Simulation summary

| formula | symmetry | theory | volume [Å³ per atom] |
|---|---|---|---|
| Ta2TiSi3C6 | P3m1 | optB86b-vdW | 12.1 |